First-principles data

crystal	symmetry	case	theory	remark	result
IrF3	#167	lithium in an interstitial position, in the growth environment that most promotes this defect	r2SCAN with HSE06 band edges	further charges may be stable	formation energy with Fermi level at valence band top (charge +1) 1.03 eV; formation energy with Fermi level at valence band top (charge 0) 3.16 eV
Cr2FeSeS3	#8	300 K	DFT-r2SCAN	-	cubic forces at classical thermal displacements percent of harmonic 17; four phonon percent of heat carrying phonons scattering 11; tunnelling percent of conductivity 5